Simulation summary

ScHfN2 (space group P63/mmc) / PBEsol / unit cell volume (8 atoms) 90.68 Å³ / volume per atom 11.34 Å³
Sr2Ga2SiO7 (space group P21) / r2SCAN / unit cell volume 338.2 Å³ / number of formula units Z 2 / volume per atom 14.09 Å³
Hf2VMoGa2 (space group P-4m2) / r2SCAN / unit cell volume 101.8 Å³ / number of atoms in the cell 6
Ra2P7I (space group P2_1/m) / r2SCAN+rVV10 / unit cell volume (20 atoms) 560.2 Å³
CoNi2Cu2Al5 (space group P4mm) / PET-OMat-S (machine-learned potential) / unit cell volume (10 atoms) 124.0 Å³
AuAl3In2Se8 (space group P-4) / HSE06 / unit cell volume 370.0 Å³ / number of atoms in the cell 14 / volume per atom 26.43 Å³
C16H22O8 (space group P-1) / rVV10 / unit cell volume (46 atoms) 414.9 Å³ / volume per atom 9.019 Å³
ordered BeSn0.5Ge0.5P2 (space group I-4) / r2SCAN / unit cell volume 298.7 Å³ / number of atoms in the cell 16 / volume per atom 18.67 Å³
LiZrRhPb (space group F-43m) / r2SCAN+SOC / unit cell volume (16 atoms) 276.8 Å³ / volume per atom 17.30 Å³
LiRuRhGe (space group F-43m) / r2SCAN / unit cell volume (Z = 4) 202.2 Å³
Nb6CrOsRu4 (space group Immm) / HSE06 / unit cell volume 369.3 Å³ / number of formula units Z 2 / volume per atom 15.39 Å³
CuZn5 (space group P-62m) / r2SCAN+rVV10 / unit cell volume (Z = 1) 79.26 Å³
TiGeSi (space group Fdd2) / PBEsol / unit cell volume 351.1 Å³ / number of formula units Z 8
Ra5SrO(O2)5 (space group P4/mmm) / r2SCAN+rVV10 / unit cell volume 302.8 Å³ / number of formula units Z 1 / volume per atom 17.81 Å³
LiV(HPO4)(PO4) (space group P2_1) / r2SCAN+U / unit cell volume (Z = 2) 270.1 Å³
Sr4Hf2Ti2O11 (space group Pm) / PBEsol / unit cell volume 252.9 Å³ / number of formula units Z 1 / volume per atom 13.31 Å³